DFT results

Within r²SCAN, half-Heusler RuNbSb(100) (F$\bar{4}$3m, #216) (outermost layer half a plane of Ru, subsurface NbSb) is found to have a work function Φ of 3.74 eV.

Within DFT-LDA, a (010) slab of NbTa$_2$Sc$_3$C$_6$ (film thickness ca. 14 Å, Miller–Bravais indices {11-20} in the hexagonal parent, Hf substitution at the outermost Sc positions) is found to have a work function Φ of 3.96 eV.